Simulation summary

compound, symmetry, functional, result
ScIr₆Ga₅, "Immm, orthorhombic", DFT (r2SCAN), "electrons per atom (filled shells, Ga 4p) 2.2; band centre from the Fermi level (filled shells, Ga 4p) -5.45 eV"
LaNiRhGa₂, "P4/nmm, tetragonal", DFT (r2SCAN), "electrons per atom (filled shells, La 5d) 2.0; band centre from the Fermi level (filled shells, La 5d) -2.73 eV; electrons per atom (filled shells, La 4f) 0.2; band centre from the Fermi level (filled shells, La 4f) -1.80 eV; electrons per atom (filled shells, Ni 3d) 8.9; band centre from the Fermi level (filled shells, Ni 3d) -1.88 eV"
Lu11Y5O24, C2, DFT (r2SCAN), "electrons per atom (filled shells, O 2p) 4.9; band centre from the valence band top (filled shells, O 2p) -1.89 eV"
K₃La₂AcSe₆, "C2/m, monoclinic", r2SCAN+rVV10, "electrons per atom (filled shells, K 3p) 6.0; band centre from the valence band top (filled shells, K 3p) -12.71 eV; electrons per atom (filled shells, La 5d) 1.7; electrons per atom (filled shells, La 4f) 0.2; band centre from the valence band top (filled shells, La 4f) -0.54 eV; electrons per atom (filled shells, Ac 6d) 1.8"